Cr5B2 [Cmmm] / DFT (r2SCAN) / unit cell volume (14 atoms): 141.8 Å³
NbW2Mo4 [C2/m] / DFT (r2SCAN) / volume of the unit cell (14 atoms): 224.7 Å³ / volume per atom: 16.05 Å³
Ni2SbTe2 [P63/mmc] / DFT (r2SCAN) / conventional cell volume (10 atoms): 217.4 Å³ / volume per atom: 21.74 Å³
Ba2OsO6 [P-3m1] / MS0 / volume of the unit cell: 129.9 Å³ / number of formula units Z: 1
LaAlIn2O6 [R-3] / DFT (r2SCAN) / unit cell volume (hexagonal axes): 417.5 Å³ / number of atoms in the cell: 30
B2 ScCu [Pm-3m] / PET-OMat-S (machine-learned potential) / conventional cell volume: 34.34 Å³ / number of formula units Z: 1 / volume per atom: 17.17 Å³
TaV3O8 [Cmmm] / DFT (PBEsol) / unit cell volume (24 atoms): 244.7 Å³ / volume per atom: 10.19 Å³
Ba2HfO4 [I4/mmm] / DFT (r2SCAN) / conventional cell volume (14 atoms): 234.1 Å³